First-principles data

Crystal & Symmetry & Case & Functional & Remark & Result \\
\hline
Fm-3m ScSb(100) on P21/c HfO2(10-1) & - & - & r2SCAN+rVV10 & - & shortest nearest-neighbor distance across the interface 1.86 angstrom; interface dipole Δ 0.57 eV \\
Pm-3m PdCu3(110) on Cm ScAl3N4(010) [wurtzite (11-20)] & - & - & r2SCAN+rVV10 & - & shortest nearest-neighbor distance across the interface 1.88 angstrom; interface dipole Δ 0.780 eV \\
HfTi2N3 & No. 129 & substitutional carbon on the nitrogen site (next to 6 Ti), 1 out of 24 & r2SCAN+rVV10 & - & N(E) within ~0.4 eV of E_F 0.367 states/eV per atom \\
La4CO3 & No. 13 & - & r²SCAN & - & reflectivity at 450 nm 14 %; reflectivity at 550 nm 23 %; reflectivity at 633 nm 25 %; reflectivity at 650 nm 25 % \\
WRu3 & No. 139 & - & r²SCAN & - & density of states at the Fermi level 0.77 per eV per atom \\
amorphous In19Ge13Se68 & - & - & r2SCAN+rVV10 & a learned potential made the glass & harmonic heat capacity at 100 K 0.208 J g⁻¹ K⁻¹; harmonic heat capacity at 150 K 0.246 J g⁻¹ K⁻¹; harmonic heat capacity at 200 K 0.264 J g⁻¹ K⁻¹; harmonic heat capacity at 250 K 0.274 J g⁻¹ K⁻¹; harmonic heat capacity at room temperature 0.280 J g⁻¹ K⁻¹; harmonic heat capacity at 400 K 0.286 J g⁻¹ K⁻¹ \\
Zr2Se & No. 58 & - & r²SCAN & - & formation energy per atom -1.06 eV atom⁻¹ \\
SrPd4Au2 & No. 139 & - & r²SCAN & - & bulk elastic modulus 124 GPa \\